Calculated properties

hexagonal ditantalum nitride (space group No. 162), Ta 4f7/2 photoelectron line by HSE06 -> binding energy from the Fermi level 23.02 eV